Simulation summary

Crystal, Symmetry, Theory, Result
Ba2MoO6Sr, No. 14, r²SCAN, unit cell volume (20 atoms) 315.8 Å³; volume per atom 15.79 Å³
Ta3MoGe4Si4, I4mm, PBE, unit cell volume (24 atoms) 367.7 Å³
AgAu2Cu3Sn2, No. 38, MACE-MPA-0 (machine-learned potential), unit cell volume (Z = 2) 277.4 Å³; volume per atom 17.34 Å³
B4O5S, No. 5, r2SCAN+rVV10, unit cell volume (Z = 2) 237.6 Å³
In2Ta, No. 123, HSE06, unit cell volume 64.33 Å³; number of atoms in the cell 3
Ta2Nb2AsP7, P1, HISS, unit cell volume 190.4 Å³; number of atoms in the cell 12
Al3Ga4P6As, R3m, PBEsol, unit cell volume (hexagonal axes) 865.5 Å³; number of formula units Z 3
AsBa5P7, No. 8, PET-OMat-S (machine-learned potential), unit cell volume 804.0 Å³; number of atoms in the cell 26; volume per atom 30.92 Å³